First-principles data

B2 TiAu (Pm-3m) | EAM (force field) | conventional cell volume 36.14 Å³ | number of formula units Z 1 | volume per atom 18.07 Å³
Rh21Ni2Pt (Immm) | r²SCAN | cell volume V 652.7 Å³ | number of atoms in the cell 48 | volume per atom 13.60 Å³
Tb2MgS4 (Fd-3m) | HSEsol | cell volume (Z = 8) 1363 Å³
ThFe$_4$Cu$_3$O$_{12}$ (Im-3) | r²SCAN | conventional cell volume 402.0 Å³ | number of formula units Z 2 | volume per atom 10.05 Å³
Ba2Au4In3Sn (P-4m2) | r²SCAN | volume of the unit cell 264.1 Å³ | number of atoms in the cell 10 | volume per atom 26.41 Å³
post-perovskite Ga$_2$O$_3$ | GFN1-xTB (tight binding) | unit cell volume (Z = 4) 205.7 Å³
AgLuOSe (P4/nmm) | DFT-LDA | volume of the conventional unit cell (Z = 2) 132.6 Å³
PdPtZrY (F-43m) | GGA-PBEsol | unit cell volume 308.6 Å³ | number of atoms in the cell 16
Rb4Ge(P2Se6)2 (Pca21) | GGA-PBE | unit cell volume 2813 Å³ | number of atoms in the cell 84
Zn$_2$Cu$_2$LaB (P4/mmm) | LAK | unit cell volume (6 atoms) 99.91 Å³ | volume per atom 16.65 Å³
CrPbF$_6$ (R-3m) | WC | unit cell volume (hexagonal axes) 298.9 Å³ | number of formula units Z 3 | volume per atom 12.45 Å³
CoFe$_3$B$_3$ (Pnma) | r²SCAN | conventional cell volume 240.0 Å³ | number of atoms in the cell 28
InBN$_2$ (P-62m) | DFT-LDA | cell volume V (12 atoms) 141.3 Å³
PtS (F-43m) | DFT-LDA | volume of the unit cell (8 atoms) 150.3 Å³ | volume per atom 18.79 Å³
Mo$_3$NbSe$_8$ (Pmm2) | GFN1-xTB (tight binding) (remark: doubtful: it relaxed to a cell whose proportions differ from the given one's by over 8%) | unit-cell volume 230.8 Å³ | number of atoms in the cell 12
Ge$_3$SiO$_8$ (C2/m) | rigid-ion Morse (force field) | cell volume V 219.3 Å³ | number of formula units Z 2 | volume per atom 9.139 Å³
Ag$_3$Rb$_6$O$_2$ (P321) | r²SCAN+rVV10 | conventional cell volume (Z = 1) 331.3 Å³ | volume per atom 30.12 Å³
Ni$_3$Co$_3$Nb$_2$ (C222) | HSE | volume of the unit cell 200.7 Å³ | number of formula units Z 2
Li2Pd3SO8 (R-3m) | GGA-PBE | volume of the conventional unit cell (hexagonal axes, Z = 3) 478.2 Å³
ZnCd$_2$HgO$_4$ (P3m1) | SevenNet-0 (machine-learned potential) | volume of the conventional unit cell 129.1 Å³ | number of formula units Z 1 | volume per atom 16.13 Å³
ZrHf$_2$S$_4$TeSe (Cm) | PBE+D3(BJ) | cell volume 430.9 Å³ | number of atoms in the cell 18
WSb$_2$O$_6$ (Pc) | r²SCAN | unit-cell volume (18 atoms) 256.9 Å³
In3Ga3PSb5 (Cm) | PET-OMAD-S (machine-learned potential) | unit-cell volume (24 atoms) 715.3 Å³ | volume per atom 29.80 Å³
AlIrSc (P-62m) | N12 | conventional cell volume (9 atoms) 149.8 Å³
CrIrK$_6$F$_{12}$ (R-3m) | GGA-PBE | volume of the conventional unit cell (hexagonal axes, Z = 3) 1075 Å³
CCl2OS (P21/c) | r²SCAN+D3(BJ) | unit cell volume 427.2 Å³ | number of formula units Z 4 | volume per atom 21.36 Å³
zinc blende BP | PET-OMat-S (machine-learned potential) | conventional cell volume 93.95 Å³ | number of formula units Z 4 | volume per atom 11.74 Å³
Cd$_2$SeTe (I-42d) | r²SCAN | volume of the unit cell 510.4 Å³ | number of atoms in the cell 16
Fe$_6$SiGe$_2$ (P-62m) | GGA-PBEsol | volume of the unit cell (9 atoms) 105.4 Å³ | volume per atom 11.71 Å³
Cs$_3$RbBrICl$_2$ (P4/mmm) | GGA-PBEsol | unit cell volume (8 atoms) 364.1 Å³ | volume per atom 45.51 Å³
HfPd$_3$ (Pm-3m) | LAK | conventional cell volume 66.75 Å³ | number of formula units Z 1
ZnMgSe$_2$ (I-42d) | GGA-PBEsol | unit cell volume 387.5 Å³ | number of formula units Z 4 | volume per atom 24.22 Å³